DFT results

Q: What does r2SCAN give for the olivine-type Mg<sub>2</sub>SiSe<sub>4</sub>(011) surface (a half layer of MgSe<sub>2</sub> termination above Mg)?
A: The outward displacement of the outermost Mg atoms relative to the slab centre is -0.28 Å.

Task: estimate the r2SCAN+rVV10 result for the Cd<sub>2</sub>Mg<sub>2</sub>TeSe<sub>3</sub>(101) surface (space group C2) (Mg termination above Cd<sub>2</sub>TeSe<sub>3</sub>).
Answer: outward displacement of the outermost Mg atoms relative to the slab centre -0.51 Å

Q: What does r2SCAN give for the TiP-type ZrP(10-11) surface (a half layer of P termination above P and Zr)?
A: The outward displacement of the outermost P atoms relative to the slab centre is 0.03 Å.

Q: What does r2SCAN give for the Zn<sub>3</sub>P<sub>2</sub>S<sub>8</sub>(111) surface (space group P-4n2) (4 S termination above 3 Zn)?
A: The outward displacement of the outermost S atoms relative to the slab centre is 0.07 Å.

Task: estimate the r2SCAN+U result for the (010) surface of ZnFe2(AsO4)2(OH)2 (space group P21/c) (ending in O over FeAsO3H).
Answer: outward displacement of the outermost O atoms relative to the slab centre 0.01 Å

Task: estimate the r2SCAN result for the (100) surface of ZrRhBi (space group F-43m) (ending in half a plane of Rh over ZrBi).
Answer: outward displacement of the outermost Rh atoms relative to the slab centre -0.38 Å

Task: estimate the r2SCAN result for the (01-12) facet of strontium magnesium platinum oxide (Sr<sub>3</sub>MgPtO<sub>6</sub>) (space group R-3c) (a half layer of SrMg termination above O).
Answer: outward displacement of the outermost Sr atoms relative to the slab centre -0.15 Å and outward displacement of the outermost Mg atoms relative to the slab centre -0.18 Å

Task: estimate the r2SCAN+rVV10 result for the C<sub>10</sub>H<sub>18</sub>Cu<sub>2</sub>N<sub>4</sub>O<sub>10</sub>(100) surface (space group P-1) (H (out of CuH<sub>2</sub>C) termination above H (out of HO<sub>2</sub>), N (out of NH), H (out of NH), 2 O (out of HO<sub>2</sub>), CuHC (out of CuH<sub>2</sub>C) and H).
Answer: outward displacement of the outermost H atoms relative to the slab centre -0.26 Å

Task: estimate the r2SCAN+rVV10 result for the orthorhombic SiAs<sub>2</sub>(010) surface (As termination above 2 As).
Answer: outward displacement of the outermost As atoms relative to the slab centre -0.06 Å

Task: estimate the r2SCAN result for the (111) facet of rubidium samarium fluoride (RbSm<sub>3</sub>F<sub>10</sub>) (space group Fm-3m) (3 F termination above 3 F and RbSm<sub>3</sub>).
Answer: outward displacement of the outermost F atoms relative to the slab centre 0.04 Å

Q: What does r2SCAN give for hexagonal La3ZnAlS7(11-20) surface (space group P6_3, No. 173) (top layer La, then S)?
A: The outward displacement of the outermost La atoms relative to the slab centre is -0.41 Å.

Task: estimate the r2SCAN result for the La<sub>6</sub>BO<sub>6</sub>N<sub>3</sub>(100) surface (space group Cmcm) (La<sub>6</sub>BO<sub>6</sub>N<sub>3</sub> termination above La<sub>6</sub>BO<sub>6</sub>N<sub>3</sub>).
Answer: outward displacement of the outermost N atoms relative to the slab centre -0.25 Å and outward displacement of the outermost B atoms relative to the slab centre -0.12 Å